First-principles data

Q: What does r²SCAN give for LiLa<sub>3</sub>B<sub>2</sub>O<sub>8</sub> (space group P-3m1, No. 164)?
A: The electron effective mass in the ab plane is 1.6 m₀ and the electron mass parallel to the c-axis is 4.0 m₀.

Task: estimate the r²SCAN result for the (10-10) surface of BeO (beryllium oxide) (space group P6<sub>3</sub>/m, No. 176) (outermost layer BeO, subsurface Be).
Answer: surface energy per unit area 0.8 J/m^2

Q: What does r²SCAN with the RPA's correction give for B20 manganese monosilicide (space group P2<sub>1</sub>3, No. 198)?
A: The average vacancy-set energy with RPA correction is 1.74 eV.

Task: estimate the HSE06 result for SrBi<sub>5</sub>O<sub>9</sub> (space group P1, No. 1).
Answer: largest unsigned sphere-projected magnetic moment among oxygen sites 0.37 μB